First-principles data

- Ge2ZrTiO8 (I-4, tetragonal): DFT-PBEsol conventional cell volume (24 atoms) 237.8 Å³
- Hf3ZrCN2 (R3m, rhombohedral): DFT-PBEsol conventional cell volume (hexagonal axes) 281.3 Å³, number of formula units Z 3
- Ga2GeTe (I-42d, tetragonal): HSEsol conventional cell volume 414.1 Å³, number of atoms in the cell 16, volume per atom 25.88 Å³
- La2MnFeO6 (P4/mmm, tetragonal): SevenNet-l3i5 (machine-learned potential) conventional cell volume 123.2 Å³, number of atoms in the cell 10, volume per atom 12.32 Å³